Computed values

r2SCAN shifted to the HSE06 gap gives Na4Cr3UO14 (space group P-1) a principal refractive index at 589 nm (37° from a) of 2.00, a principal refractive index at 589 nm (52° from b) of 2.03 and a principal index of refraction at λ = 589 nm with vibration direction 52° from c of 2.04.
r2SCAN shifted to the HSE06 gap gives jamesonite (Pb4FeSb6S14) a real part of the refractive index for E ∥ b at 589 nm of 3.13, a n (λ = 589 nm, E nearly ⊥ ab) of 3.39 and a principal refractive index at 589 nm (4° from a) of 3.54.
r2SCAN shifted to the HSE06 gap gives LiGdOSe (space group P4/nmm) a n_o(589 nm) of 2.41 and a refractive index n in the crystallographic c direction at λ = 589 nm of 2.30.
r2SCAN shifted to the HSE06 gap predicts that Ca4Nb2O9 (space group P-1) has a principal refractive index at 589 nm (38° from b) of 2.06, a principal refractive index at 589 nm (13° from a) of 2.08 and a principal index of refraction at λ = 589 nm with vibration direction 9° from c of 2.10.
r2SCAN+rVV10 shifted to the HSE06 gap gives CsNaRhCl6 (space group P312) a n_o(589 nm) of 1.80 and a refractive index n in the crystallographic c direction at λ = 589 nm of 2.04.
r2SCAN shifted to the HSE06 gap predicts that Tb2NpN4 (space group Pbam) has a real part of the refractive index for E ∥ a at 589 nm of 2.85, a real part of the refractive index for E ∥ b at 589 nm of 2.90 and a refractive index n in the crystallographic c direction at λ = 589 nm of 2.87.
r2SCAN+rVV10 shifted to the HSE06 gap predicts that Ba2PrInSe5 (space group Cmc2_1) has a real part of the refractive index for E ∥ a at 589 nm of 2.84, a real part of the refractive index for E ∥ b at 589 nm of 2.67 and a refractive index n in the crystallographic c direction at λ = 589 nm of 2.81.
r2SCAN shifted to the HSE06 gap gives CaPbCdO2Cl2 (space group Cm) a refractive index at 589 nm nearly parallel to a* of 2.00, a principal index of refraction at λ = 589 nm with vibration direction 9° from c of 2.04 and a real part of the refractive index for E ∥ b at 589 nm of 2.05.
r2SCAN+rVV10 shifted to the HSE06 gap predicts that K2Np2HfSe6 (space group C2/m) has a refractive index n for 589 nm light polarised normal to (001) of 2.34, a real part of the refractive index for E ∥ b at 589 nm of 3.08 and a real part of the refractive index for E ∥ a at 589 nm of 3.10.
r2SCAN shifted to the HSE06 gap predicts that Tl2CaOsO6 (space group C2/m) has a principal refractive index at 589 nm (21° from a) of 4.64, a real part of the refractive index for E ∥ b at 589 nm of 4.68 and a principal index of refraction at λ = 589 nm with vibration direction 15° from c of 4.77.
r2SCAN+rVV10 shifted to the HSE06 gap gives C4H2Cl2N2 (space group P2_1/c) a principal index of refraction at λ = 589 nm with vibration direction 23° from c of 1.53, a real part of the refractive index for E ∥ b at 589 nm of 1.90 and a principal refractive index at 589 nm (24° from a) of 2.00.
r2SCAN shifted to the HSE06 gap predicts that Tl3CuCd2F9 (space group C2/m) has a principal refractive index at 589 nm (43° from a) of 1.70, a real part of the refractive index for E ∥ b at 589 nm of 1.72 and a principal index of refraction at λ = 589 nm with vibration direction 45° from c of 1.72.
r2SCAN shifted to the HSE06 gap predicts that YMoN3 (space group Ama2) has a real part of the refractive index for E ∥ a at 589 nm of 3.08, a real part of the refractive index for E ∥ b at 589 nm of 2.90 and a refractive index n in the crystallographic c direction at λ = 589 nm of 2.99.
r2SCAN+rVV10 shifted to the HSE06 gap gives C14H10Cu2N6O (space group Pc) a real part of the refractive index for E ∥ b at 589 nm of 1.83, a refractive index at 589 nm nearly parallel to a* of 2.07 and a principal index of refraction at λ = 589 nm with vibration direction 8° from c of 2.52.
r2SCAN shifted to the HSE06 gap predicts that K2LiNbO4 (space group C2/m) has a principal refractive index at 589 nm (32° from a) of 1.72, a real part of the refractive index for E ∥ b at 589 nm of 1.73 and a principal index of refraction at λ = 589 nm with vibration direction 31° from c of 1.74.
r2SCAN+rVV10 shifted to the HSE06 gap gives C6H18ClN3O7S (space group P31c) a n_o(589 nm) of 1.65 and a refractive index n in the crystallographic c direction at λ = 589 nm of 1.64.